CuZnFe4O8 in Cm by r2SCAN+U => magnetic moment 0.00 μB per formula unit
Al2MgSe2S2 in R-3m by r2SCAN+rVV10 => magnetic moment 0.00 μB per formula unit
BaCeAs2 in Fd-3m by r2SCAN+rVV10 => magnetic moment 0.00 μB per formula unit
ZnMoTi2 in Fm-3m by r²SCAN => magnetic moment 0.00 μB per formula unit
Mo2MgO7 in Pa-3 by r2SCAN+U => magnetic moment 0.00 μB per formula unit
PdPb2CsBr8 in P-1 by r2SCAN+rVV10 => magnetic moment 0.00 μB per formula unit
GaSc5Te4 in I4/m by r2SCAN+rVV10 => magnetic moment 0.00 μB per formula unit
TiMg2PN4 in Fmm2 by optB86b-vdW => magnetic moment 0.00 μB per formula unit